First-principles data

## LiNdSe2 (R-3m), element: Li
PBEsol, harmonic results
root-mean-square displacement of Li along one axis at 298 K by PBEsol: 0.198 Å